Al₂SiSe [I4̄2d, No. 122] by r2SCAN -> strongest infrared line 460 cm-1, strongest infrared line's intensity 371 km/mol, total infrared intensity 1568 km/mol, highest polar longitudinal frequency 496 cm-1
PbCdOCl₂ [P2₁/c, No. 14] by r2SCAN -> elastic constant (C44) 10.8 GPa, elastic constant (C55) 10.8 GPa, elastic constant (C66) 12.2 GPa, elastic constant (C15) -2.3 GPa, elastic constant (C25) 0.7 GPa, elastic constant (C35) -2.2 GPa